{"compound": "CaHfTeO6", "space_group": "P312, no. 149", "method": "r²SCAN+rVV10", "unit cell volume (Z = 1) [Å³]": 120.8}
{"compound": "Li4Pb2O3Cl2", "space_group": "C2/m, no. 12", "method": "hybrid DFT (HSE06)", "volume of the unit cell (Z = 2) [Å³]": 387.0, "volume per atom [Å³]": 17.59}
{"compound": "In2TeO6", "space_group": "P42/mnm", "method": "DFT (r2SCAN)", "unit cell volume [Å³]": 222.5, "number of formula units Z": 2}
{"compound": "Ba3SnS4", "space_group": "Pmm2, no. 25", "method": "hybrid DFT (HSE06)", "unit cell volume [Å³]": 250.2, "number of formula units Z": 1, "volume per atom [Å³]": 31.28}
{"compound": "Zr4TiN5", "space_group": "R-3m", "method": "rMS-RPBEl", "unit cell volume (hexagonal axes) [Å³]": 348.7, "number of formula units Z": 3}
{"compound": "ScRe2SiC", "space_group": "Cmcm, no. 63", "method": "rSCAN", "unit cell volume [Å³]": 297.9, "number of atoms in the cell": 20}
{"compound": "TiTaSiGe", "space_group": "Pmmm, no. 47", "method": "PET-OMAD-S (machine-learned potential)", "volume of the unit cell [Å³]": 123.5, "number of formula units Z": 2}
{"compound": "rock-salt yttrium monosulphide", "method": "PBE0", "unit cell volume [Å³]": 166.6, "number of formula units Z": 4}
{"compound": "SmBi2O4Br", "space_group": "P4/mmm, no. 123", "method": "MACE-MPA-0 (machine-learned potential)", "cell volume V (Z = 1) [Å³]": 146.5}
{"compound": "ordered In0.5Ga0.5P0.5As0.5", "space_group": "R3m, no. 160", "method": "PET-MAD-S 1.6 (machine-learned potential)", "volume of the conventional unit cell (hexagonal axes, 12 atoms) [Å³]": 291.3, "volume per atom [Å³]": 24.27}
{"compound": "LaVGe3", "space_group": "P63/mmc", "method": "DFT (PBEsol)", "unit-cell volume (10 atoms) [Å³]": 187.2}
{"compound": "LiF (lithium fluoride)", "space_group": "Fm-3m, no. 225", "method": "DFT (r2SCAN)", "conventional cell volume (Z = 4) [Å³]": 62.99}
{"compound": "ordered InSe0.5S0.5", "space_group": "P-3m1, no. 164", "method": "PBE+D3(BJ)", "unit cell volume [Å³]": 221.0, "number of atoms in the cell": 8}
{"compound": "Ba2SeH2", "space_group": "P-3m1", "method": "DFT (r2SCAN)", "unit-cell volume [Å³]": 137.4, "number of atoms in the cell": 5}
{"compound": "SrS (strontium monosulfide)", "space_group": "Pm-3m, no. 221", "method": "DFT (r2SCAN)", "volume of the conventional unit cell (2 atoms) [Å³]": 48.69}
{"compound": "MoO3 (molybdic anhydride)", "space_group": "Ama2, no. 40", "method": "LDA+U", "unit-cell volume [Å³]": 236.5, "number of formula units Z": 4, "volume per atom [Å³]": 14.78}
{"compound": "VO(PO4) (oxovanadium(V) phosphate)", "space_group": "C2/m, no. 12", "method": "r²SCAN+rVV10", "cell volume [Å³]": 320.9, "number of formula units Z": 4}
{"compound": "PdCu2Au", "space_group": "Fm-3m", "method": "DFT (r2SCAN)", "unit cell volume [Å³]": 220.8, "number of formula units Z": 4, "volume per atom [Å³]": 13.80}
{"compound": "BaCaAs2", "space_group": "P-62m", "method": "r²SCAN+rVV10", "cell volume [Å³]": 371.9, "number of formula units Z": 3}
{"compound": "MnBiO4", "space_group": "Cmcm", "method": "DFT (PBEsol)", "cell volume V (24 atoms) [Å³]": 282.1}
{"compound": "Tl2Ga2SeTe3", "space_group": "Fmm2, no. 42", "method": "DFT (PBEsol)", "volume of the unit cell [Å³]": 909.0, "number of formula units Z": 4}
{"compound": "Nb2VRe3Ge3", "space_group": "Ima2, no. 46", "method": "DFT (PBE)", "unit cell volume [Å³]": 562.3, "number of atoms in the cell": 36}
{"compound": "CeCmZr2O7", "space_group": "Imma", "method": "r²SCAN+U", "unit cell volume [Å³]": 615.1, "number of atoms in the cell": 44, "volume per atom [Å³]": 13.98}
{"compound": "Ag3Pt5", "space_group": "Amm2, no. 38", "method": "DFT (PBEsol)", "conventional cell volume (16 atoms) [Å³]": 249.0}
{"compound": "Ti3C", "space_group": "Cmmm, no. 65", "method": "DFT (r2SCAN)", "unit-cell volume (Z = 2) [Å³]": 116.0}
{"compound": "HfAu", "space_group": "P4/nmm, no. 129", "method": "revTPSS", "unit-cell volume [Å³]": 75.28, "number of formula units Z": 2}
{"compound": "CsPaTe3", "space_group": "Pm-3m, no. 221", "method": "HSEsol", "unit cell volume [Å³]": 200.6, "number of atoms in the cell": 5}
{"compound": "CdCu5", "space_group": "P6/mmm", "method": "DFT (r2SCAN)", "unit cell volume (Z = 1) [Å³]": 82.69, "volume per atom [Å³]": 13.78}
{"compound": "Hf4CN", "space_group": "P2/c, no. 13", "method": "DFT (LDA)", "cell volume V [Å³]": 183.3, "number of formula units Z": 2}
{"compound": "HgSn4S5", "space_group": "I4/mmm, no. 139", "method": "SevenNet-l3i5 (machine-learned potential)", "unit cell volume [Å³]": 490.8, "number of formula units Z": 2, "volume per atom [Å³]": 24.54}
{"compound": "CeCoIrB2C", "space_group": "F222, no. 22", "method": "DFT (PBEsol)", "cell volume [Å³]": 278.3, "number of atoms in the cell": 24, "volume per atom [Å³]": 11.60}
{"compound": "Sc4Ti2Zn7", "space_group": "R3m, no. 160", "method": "DFT (PBEsol)", "cell volume V (hexagonal axes) [Å³]": 649.9, "number of atoms in the cell": 39}